Simulation summary

Compound  Space group  Theory  Result
trigonal Pb$_4$SiGe$_7$  #156  PET-OMat-S (machine-learned potential)  conventional cell volume 357.5 Å³; number of formula units Z 1
orthorhombic V$_2$Nb$_4$As$_5$  #72  DFT-PBE  volume of the unit cell (Z = 4) 713.7 Å³; volume per atom 16.22 Å³